At the r2SCAN+rVV10 level, Ta4As3 (No. 12) shows a width of the hyperbolic range of photon energy of 0.00 eV, a chroma C* of 3, a lightness L* of 74, a redness a* of 1, a yellowness b* of 3 and a least plasma energy over polarisations of 1.79 eV.